Formula & Space group & Case & Method & Result \\
\hline
hexagonal Y2O2S(01-11) surface & P-3m1 & top layer O, then Y & r²SCAN & outward displacement of the outermost O atoms relative to the slab centre -0.14 Å \\
GeSb2Te4(100) surface & Pbam & top layer Sb, then Te and Te & r2SCAN+rVV10 & outward displacement of the outermost Sb atoms relative to the slab centre 0.01 Å \\
Sc2CoSi2(010) surface & C2/m & top layer Sc2CoSi2, then Sc2CoSi2 & r²SCAN & outward displacement of the outermost Sc atoms relative to the slab centre -0.08 Å; outward displacement of the outermost Co atoms relative to the slab centre -0.09 Å \\
Ag2TeO3 & P21/c & (011) surface, ending in O over Te & r²SCAN & outward displacement of the outermost O atoms relative to the slab centre -2.05 Å \\
Co13Ir2 & P-1 & (212) surface, ending in Co13Ir2 over Co13Ir2 & r²SCAN & outward displacement of the outermost Co atoms relative to the slab centre -0.08 Å; outward displacement of the outermost Ir atoms relative to the slab centre 0.00 Å \\
KCeS2 & R-3m & (10-11) surface, ending in half a plane of K over S & r2SCAN+rVV10 & outward displacement of the outermost K atoms relative to the slab centre -0.05 Å \\
Bi(TeO3)I(100) surface & P21/c & top layer I, then Te & r2SCAN+rVV10 & outward displacement of the outermost I atoms relative to the slab centre 0.02 Å \\
lautite (CuAsS) & - & (100)-oriented surface, top layer CuS, then As & r²SCAN & outward displacement of the outermost S atoms relative to the slab centre 0.05 Å; outward displacement of the outermost Cu atoms relative to the slab centre -0.42 Å \\
HoGa2(10-10) surface & P6/mmm & top layer Ga, then Ho & r²SCAN & outward displacement of the outermost Ga atoms relative to the slab centre 0.16 Å \\
HoHSe(11-22) surface & P-6m2 & top layer a half-occupied layer of HoHSe, then HoHSe & r²SCAN & outward displacement of the outermost H atoms relative to the slab centre 0.36 Å; outward displacement of the outermost Ho atoms relative to the slab centre -0.19 Å; outward displacement of the outermost Se atoms relative to the slab centre 0.08 Å \\
CaMn(BO3)2(10-14) surface & R-3 & top layer O, then O and B & r2SCAN+U & outward displacement of the outermost O atoms relative to the slab centre -0.25 Å \\
alpha-WB(001) surface & - & top layer B, then W & r²SCAN & outward displacement of the outermost B atoms relative to the slab centre -0.22 Å \\